DFT results

Bi2Mg4O9 in No. 165, gadolinium incorporated on the bismuth sublattice (GdBi); r2SCAN with HSE06 band edges (remark: further charges may be stable); relaxation energy (hole capture at charge -1): 0.38 eV; mean phonon energy (hole capture at charge -1): 54 meV; lower bound on the Huang Rhys factor (hole capture at charge -1): 7.0